First-principles data

Q: What does r2SCAN+D3(BJ) give for RbLi2BiBr3Cl3 [P1]?
A: The average electronic part of the relative permittivity is 2.927 and the zero-frequency electronic refractive index (directional average) is 1.711.

Task: estimate the DFT (PBEsol) result for ordered Ga0.75Al0.25P0.25As0.75 [Pmm2] (remark: doubtful).
Answer: average electronic part of the relative permittivity 11.89 and zero-frequency electronic refractive index (directional average) 3.448

Task: estimate the r2SCAN meta-GGA result for TiOsTe [F-43m] (remark: doubtful).
Answer: average electronic part of the relative permittivity 17.56, average lattice thermal conductivity at 300 K 20.96 W/(m·K), Tr(κL)/3 at 300 K with zero isotopic mass variance 21.57 W/(m·K) and zero-frequency electronic refractive index (directional average) 4.190

Q: What does DFT (PBEsol) give for Ag2BiGaTe4 [I-4] (remark: doubtful)?
A: The average electronic part of the relative permittivity is 13.08 and the zero-frequency electronic refractive index (directional average) is 3.616.